DFT results

formula & space group & functional & relative energy vs. the P3m1 polymorph [meV/atom] \\
\hline
zinc-blende ZnS & F4̄3m & GGA-PBEsol & -1.05 \\